Simulation summary

## C₇H₁₈Br₂N₄OPdS [P1̄]
r2SCAN+rVV10 results
energy above the ground-state hull: 240 meV atom⁻¹
atomization energy per atom: 3.98 eV per atom
D_calc: 2.32 g/cc

## ordered Cs₂Cd₀.₅Zn₀.₅Si [C2/m]
PBEsol results
formation energy from the elements: -0.02 eV per atom

## wurtzite cadmium oxide
r2SCAN results
K0: 100 GPa
measured: CdO (monteponite, Fm-3m): bulk modulus 148 GPa (isothermal)

## CoMn₃O₈ [R3̄m], at T = 300 K
r2SCAN+U+rVV10 results
median group velocity of heat-carrying phonons along the direction of lowest thermal conductivity: 1.7 km s⁻¹
median relaxation time of heat-carrying phonons along the lowest-κ direction: 38 ps